Computed values

Pd$_2$In intermetallic [R3m] by PET-OMAD-S (machine-learned potential) → lowest optical-branch frequency at the BZ center (negative for an imaginary mode) 96.48 cm^-1
Na2SrGeI6 [R3], on the lattice of Na2SrSnI6 by r2SCAN → lowest optical-branch frequency at the BZ center (negative for an imaginary mode) 35.18 cm^-1, mean electronic dielectric constant ε$_∞$ 4.011, static refractive index n(0) averaged over directions 2.003, double refraction (n$_e$ − n$_o$) 0.021